First-principles data

According to rVV10, C2N2Te3 (space group Pnma) has an electron effective mass of 0.64 m_e.